Calculated properties

Crystal	Symmetry	Method	Result
ordered AlTe0.5Se0.5	R3m	PBE+D3(BJ)	conventional cell volume (hexagonal axes) 329.5 Å³; number of atoms in the cell 12; volume per atom 27.46 Å³
TeO3	Ama2	MACE-MPA-0+D3(BJ) (machine-learned potential)	conventional cell volume 266.7 Å³; number of formula units Z 4; volume per atom 16.67 Å³
Hf3SiO8	I-42m	vdW-DF	conventional cell volume 264.9 Å³; number of atoms in the cell 24
GaIn4SbAs4	Imm2	PET-OMat-S (machine-learned potential)	conventional cell volume 593.6 Å³; number of formula units Z 2